CuMnWO6 in P42nm
functional: r²SCAN+U
mean Cu Bader volume: 8.4 Å^3
mean Mn Bader volume: 6.6 Å^3
mean W Bader volume: 8.6 Å^3
mean O Bader volume: 11.5 Å^3

monoclinic K1 Li1 O6 V2 in C2/c
functional: r2SCAN meta-GGA
mean K Bader volume: 19.6 Å^3
mean Li Bader volume: 3.2 Å^3
mean V Bader volume: 7.7 Å^3
mean O Bader volume: 18.4 Å^3

tetragonal Ca1 Cu1 Ni1 P2 in I-4m2
functional: r2SCAN meta-GGA
mean Ca Bader volume: 12.2 Å^3
mean Ni Bader volume: 12.6 Å^3
mean Cu Bader volume: 12.0 Å^3
mean P Bader volume: 18.2 Å^3

monoclinic K3 Na1 O6 Rh2 in C2/m
functional: r2SCAN meta-GGA
mean K Bader volume: 16.4 Å^3
mean Na Bader volume: 7.3 Å^3
mean Rh Bader volume: 11.8 Å^3
mean O Bader volume: 12.7 Å^3

cubic Ba4 Mg1 O12 Sn3 in Im-3m
functional: r2SCAN meta-GGA
mean Ba Bader volume: 21.9 Å^3
mean Mg Bader volume: 4.7 Å^3
mean Sn Bader volume: 9.5 Å^3
mean O Bader volume: 13.6 Å^3

monoclinic Al1 Gd2 Ge2 in C2/c
functional: r2SCAN meta-GGA
mean Gd Bader volume: 19.1 Å^3
mean Al Bader volume: 16.3 Å^3
mean Ge Bader volume: 26.9 Å^3

TiNb2In in P4/mmm
functional: r2SCAN meta-GGA
mean Ti Bader volume: 12.1 Å^3
mean Nb Bader volume: 19.3 Å^3
mean In Bader volume: 22.6 Å^3

orthorhombic Au4 Ca1 Zn1 in Cmcm
functional: r2SCAN meta-GGA
mean Ca Bader volume: 13.0 Å^3
mean Au Bader volume: 22.6 Å^3
mean Zn Bader volume: 12.7 Å^3

monoclinic Cl1 Na1 O2 Te1 in P21/m
functional: r2SCAN meta-GGA
mean Na Bader volume: 9.0 Å^3
mean Te Bader volume: 18.0 Å^3
mean Cl Bader volume: 33.4 Å^3
mean O Bader volume: 15.7 Å^3

monoclinic Al3 C3 Cr4 Mn2 in C2/c
functional: r2SCAN meta-GGA
mean Cr Bader volume: 10.8 Å^3
mean Mn Bader volume: 11.9 Å^3
mean Al Bader volume: 13.6 Å^3
mean C Bader volume: 9.6 Å^3

Ba3SrTa2O9 in P63/m
functional: r2SCAN meta-GGA
mean Ba Bader volume: 24.7 Å^3
mean Sr Bader volume: 16.2 Å^3
mean Ta Bader volume: 9.2 Å^3
mean O Bader volume: 15.5 Å^3

V4Mo3Al in P4/mmm
functional: r2SCAN meta-GGA
mean V Bader volume: 11.3 Å^3
mean Mo Bader volume: 18.5 Å^3
mean Al Bader volume: 13.7 Å^3

Ca2SiO4 in C2/c
functional: r2SCAN meta-GGA
mean Ca Bader volume: 12.1 Å^3
mean Si Bader volume: 2.8 Å^3
mean O Bader volume: 16.0 Å^3

orthorhombic Ba1 S4 Ti1 Tl2 in Pmn21
functional: r²SCAN+rVV10
mean Tl Bader volume: 31.7 Å^3
mean Ba Bader volume: 29.6 Å^3
mean Ti Bader volume: 10.4 Å^3
mean S Bader volume: 35.1 Å^3

monoclinic Ag1 C4 K3 N4 S4 in P21/c
functional: r2SCAN meta-GGA
mean K Bader volume: 21.6 Å^3
mean Ag Bader volume: 23.7 Å^3
mean C Bader volume: 12.0 Å^3
mean N Bader volume: 22.8 Å^3
mean S Bader volume: 29.8 Å^3

monoclinic O12 P2 Se1 Ti2 in Cc
functional: r2SCAN meta-GGA
mean Ti Bader volume: 6.8 Å^3
mean P Bader volume: 2.8 Å^3
mean Se Bader volume: 8.0 Å^3
mean O Bader volume: 16.0 Å^3